At the r2SCAN+rVV10 level, Hg5Se4S (R3m, rhombohedral) shows a percent change of axes for 1 percent of volume (a) of 0.34 and a percent change of axes for 1 percent of volume (c) of 0.32.

At the r2SCAN+rVV10 level, Ag2MgGeSe4 (I-4, tetragonal) shows a percent change of axes for 1 percent of volume (a) of 0.30 and a percent change of axes for 1 percent of volume (c) of 0.40.

At the r²SCAN level, BaZn2Al2 (I4/mmm, tetragonal) shows a percent change of axes for 1 percent of volume (a) of 0.32 and a percent change of axes for 1 percent of volume (c) of 0.35.

According to r2SCAN+rVV10, ZrGeTe4 (Cmc2_1, orthorhombic) has a percent change of axes for 1 percent of volume (a) of 0.15, a percent change of axes for 1 percent of volume (b) of 0.67 and a percent change of axes for 1 percent of volume (c) of 0.18.

At the r2SCAN+rVV10 level, SnSb2Te4 (R-3m) shows a percent change of axes for 1 percent of volume (a) of 0.19 and a percent change of axes for 1 percent of volume (c) of 0.61.

At the r²SCAN level, BaAu2Sn2 (P4/nmm, tetragonal) shows a percent change of axes for 1 percent of volume (a) of 0.43 and a percent change of axes for 1 percent of volume (c) of 0.14.

At the r²SCAN level, NdRh4B4 (P4_2/nmc, tetragonal) shows a percent change of axes for 1 percent of volume (a) of 0.32 and a percent change of axes for 1 percent of volume (c) of 0.36.

According to r²SCAN, Sr3Gd4O9 (R3) has a percent change of axes for 1 percent of volume (a) of 0.33 and a percent change of axes for 1 percent of volume (c) of 0.34.

At the r²SCAN level, CaCuP2O7 (P2_1/c, monoclinic) shows a percent change of axes for 1 percent of volume (a) of 0.32, a percent change of axes for 1 percent of volume (b) of 0.24 and a percent change of axes for 1 percent of volume (c) of 0.32.

At the r²SCAN level, BaGe (Cmcm, orthorhombic) shows a percent change of axes for 1 percent of volume (a) of 0.20, a percent change of axes for 1 percent of volume (b) of 0.40 and a percent change of axes for 1 percent of volume (c) of 0.39.

At the r²SCAN level, RuSiP3O11 (R-3c, rhombohedral) shows a percent change of axes for 1 percent of volume (a) of 0.41 and a percent change of axes for 1 percent of volume (c) of 0.18.

At the r²SCAN level, Ag2MgF8 (P2_1/c, monoclinic) shows a percent change of axes for 1 percent of volume (a) of 0.24, a percent change of axes for 1 percent of volume (b) of 0.54 and a percent change of axes for 1 percent of volume (c) of 0.24.

At the r²SCAN level, SrZnO2 (Pnma) shows a percent change of axes for 1 percent of volume (a) of 0.42, a percent change of axes for 1 percent of volume (b) of 0.27 and a percent change of axes for 1 percent of volume (c) of 0.31.

According to r2SCAN+U, AlMoO3 (P2_1/m, monoclinic) has a percent change of axes for 1 percent of volume (a) of 0.35, a percent change of axes for 1 percent of volume (b) of 0.14 and a percent change of axes for 1 percent of volume (c) of 0.61.

According to r²SCAN, ScRhSi2 (Pnma, orthorhombic) has a percent change of axes for 1 percent of volume (a) of 0.33, a percent change of axes for 1 percent of volume (b) of 0.35 and a percent change of axes for 1 percent of volume (c) of 0.32.

At the r²SCAN level, Cu2MgSnSe4 (P-42m) shows a percent change of axes for 1 percent of volume (a) of 0.33 and a percent change of axes for 1 percent of volume (c) of 0.34.

At the r2SCAN+rVV10 level, CuGa3As2Te2 (P-4m2, tetragonal) shows a percent change of axes for 1 percent of volume (a) of 0.34 and a percent change of axes for 1 percent of volume (c) of 0.32.

At the r²SCAN level, ZrRuP (Pnma, orthorhombic) shows a percent change of axes for 1 percent of volume (a) of 0.36, a percent change of axes for 1 percent of volume (b) of 0.33 and a percent change of axes for 1 percent of volume (c) of 0.31.

At the r²SCAN level, Sc2CuAl3 (R-3m, rhombohedral) shows a percent change of axes for 1 percent of volume (a) of 0.34 and a percent change of axes for 1 percent of volume (c) of 0.33.

According to r²SCAN, Sc2O2(SeO3) (P21/c) has a percent change of axes for 1 percent of volume (a) of 0.47, a percent change of axes for 1 percent of volume (b) of 0.33 and a percent change of axes for 1 percent of volume (c) of 0.30.

At the r2SCAN+U level, AgZnNiF6 (C2/c, monoclinic) shows a percent change of axes for 1 percent of volume (a) of 0.10, a percent change of axes for 1 percent of volume (b) of 0.20 and a percent change of axes for 1 percent of volume (c) of 0.70.

At the r2SCAN+rVV10 level, BaYCuTe3 (Cmcm, orthorhombic) shows a percent change of axes for 1 percent of volume (a) of 0.27, a percent change of axes for 1 percent of volume (b) of 0.43 and a percent change of axes for 1 percent of volume (c) of 0.30.

According to r2SCAN+rVV10, tetradymite-type Sb2Te2Se (R-3m, rhombohedral) has a percent change of axes for 1 percent of volume (a) of 0.16 and a percent change of axes for 1 percent of volume (c) of 0.69.

According to r²SCAN, rhombohedral CaC6 has a percent change of axes for 1 percent of volume (a) of 0.11 and a percent change of axes for 1 percent of volume (c) of 0.78.